[r²SCAN+rVV10] I-42m V3S(110) on I4/mmm Ba2ZrO4(001): shortest distance across = 1.90 Å, interface dipole = 2.94 eV
[r²SCAN+rVV10] film of tetragonal AgInTe₂(001) on tetragonal CdZnTe₂(001) [zincblende (100)], coincidence cell 4: shortest distance across = 2.65 Å
[r²SCAN+rVV10] film of tetragonal ZrSiS(001) on cubic KHgF₃(100): shortest distance across = 2.04 Å, interface dipole = 0.63 eV
[r²SCAN+rVV10] P4/mmm FePd(100) on F-43m ZnS(110): shortest distance across = 2.29 Å, interface dipole = -0.683 eV
[r²SCAN+rVV10] film of cubic Rh(100) on orthorhombic SrHfO₃(010): shortest distance across = 2.10 Å, interface dipole = 1.35 eV
[r²SCAN+rVV10] F-43m AlP(100) on P-4m2 AlInAs2(001) [zincblende (100)]: shortest distance across = 2.42 Å
[r²SCAN+rVV10] film of orthorhombic NiGe(011) on tetragonal Bi₂O₂Se(112): shortest distance across = 1.85 Å
[r²SCAN+rVV10] film of tetragonal NbP(101) on orthorhombic RuP₂(001): shortest distance across = 2.24 Å, interface dipole = -0.455 eV
[r²SCAN+rVV10] film of cubic Pd(110) on orthorhombic MgB₇(010), coincidence cell 3: shortest distance across = 2.09 Å, interface dipole = 0.989 eV
[r²SCAN+rVV10] film of tetragonal ZnGeP₂(110) on cubic PbTiO₃(110): shortest distance across = 1.83 Å, interface dipole = 1.32 eV
[r²SCAN+rVV10] Fd-3m Bi2Ru2O7(110) on Pm-3m Sr3BiN(110): shortest distance across = 2.42 Å
[r²SCAN+rVV10] P63/mmc Re(10-11) on C2/c Lu2SiO5(20-1): shortest distance across = 1.99 Å, interface dipole = 1.58 eV
[r²SCAN+rVV10] film of cubic CoAl(100) on rhombohedral LiCoO₂(101̄4): shortest distance across = 1.84 Å, interface dipole = 0.99 eV
[r²SCAN+rVV10] film of tetragonal Hf₅Te₄(100) on tetragonal MgGeP₂(100): shortest distance across = 2.50 Å, interface dipole = -1.18 eV
[r²SCAN+rVV10] P63/mmc NbSe2(0001) on R3m NiS(11-20): shortest distance across = 2.45 Å
[r²SCAN+rVV10] film of cubic Cu₂O(110) on orthorhombic BaMgF₄(010): shortest distance across = 1.93 Å, interface dipole = -0.15 eV